DFT results

GGA-PBE run on MoB4 (space group Immm), (110) surface, 7.6 Å film finished: work function = 5.00 eV
GGA-PBE run on NiCoFe2 (space group Cmcm, No. 63), (001) face, 4.1 Å film finished: work function = 4.76 eV
GGA-PBE run on Co (space group Fm-3m), (111) surface, 6.1 Å film finished: work function = 4.97 eV [experiment: Co (fcc, Fm-3m): work function 5 eV]
GGA-PBEsol run on Fe2MoB4 (space group Immm, No. 71), (001) face, 18.8 Å film finished: work function = 4.70 eV
GGA-PBE run on SnPdCuAg (space group Pmn2_1, No. 31), (100) face, 9.0 Å film finished: work function = 4.52 eV
GGA-PBE run on copper monoxide, Bi atom occupying a Cu lattice site in a sheet, 25% Bi (remark: doubtful) finished: work function = 4.37 eV
GGA-PBE run on D022 HfAl3 (space group I4/mmm), (112) surface finished: work function = 4.04 eV
r²SCAN run on Cd (space group I4/mmm), (100) surface, 13.4 Å film finished: work function = 3.91 eV [experiment: Cd (P63/mmc): work function 4.12 eV]
r²SCAN run on zincblende iron mononitride, (110) face, 7.5 Å film finished: work function = 5.11 eV
GGA-PBE run on MgCa (space group Cmmm, No. 65), (100) face, 7.8 Å film finished: work function = 2.99 eV
r²SCAN run on RhZn (space group Pm-3m), (110) surface finished: work function = 4.84 eV
r²SCAN run on PdSrO2 (space group P4/mmm, No. 123), (102) face finished: work function = 4.64 eV
GGA-PBE run on Cs4LiSiO4 (space group P-4), (210) surface finished: work function = 1.49 eV
PBE+D3(BJ) run on ordered Zr0.5Ti0.5Te2 (space group P2/m, No. 10), freestanding sheet, 2 layers finished: work function = 4.89 eV
rev-vdW-DF2 run on TaTiGe2Si2 (space group C2, No. 5), (100) face, 6.4 Å film finished: work function = 4.49 eV
GGA-PBE run on MnS2 (space group Pa-3), (001) surface, 8.2 Å film (remark: doubtful) finished: work function = 4.68 eV
r²SCAN run on PtNb4SiSb2 (space group I4/mcm, No. 140), (110) face finished: work function = 4.72 eV
r²SCAN+rVV10 run on ThNTe (space group P4/nmm, No. 129), (001) face finished: work function = 6.23 eV
GGA-PBE run on Ru2Sc4CsTe2 (space group P4/mmm, No. 123), (001) face finished: work function = 1.44 eV
GGA-PBE run on RhY2 (space group I4/mcm, No. 140), (110) face finished: work function = 2.96 eV
r²SCAN run on BiSnSr2P2 (space group P4mm, No. 99), (110) face, 6.3 Å film finished: work function = 3.82 eV
r²SCAN run on B33 NiHf, (010) face, no spin finished: work function = 3.97 eV
r²SCAN+rVV10 run on Fe2CuS6 (space group P2_1/c, No. 14), (010) face finished: work function = 5.07 eV
r²SCAN+rVV10 run on PbNi2Y2 (space group Cmmm, No. 65), (041) face, no spin finished: work function = 3.62 eV
r²SCAN+rVV10 run on VTa (space group Cmmm, No. 65), (111) face finished: work function = 4.77 eV
r²SCAN run on Al3Pd2Pr (space group P6/mmm, No. 191), (11-20) face finished: work function = 3.93 eV
r²SCAN+rVV10 run on Re2NbSb (space group Fm-3m, No. 225), (100) face finished: work function = 4.56 eV
r²SCAN+rVV10 run on Zr2ScPo3Te3 (space group P-31m, No. 162), (0001) face finished: work function = 5.41 eV
GGA-PBEsol run on Bi2Cu (space group I4/mcm, No. 140), (101) face, 6.6 Å film finished: work function = 4.18 eV
GGA-PBE run on alpha-moly disilicide (space group I4/mmm, No. 139), (101) face finished: work function = 4.98 eV [experiment: MoSi2 (I4/mmm): work function 4.73 eV]
r²SCAN+rVV10 run on Au2Ba (space group P6/mmm, No. 191), (20-21) face finished: work function = 3.22 eV
r²SCAN+rVV10 run on ScY3H (space group Pm-3m, No. 221), (110) face finished: work function = 3.13 eV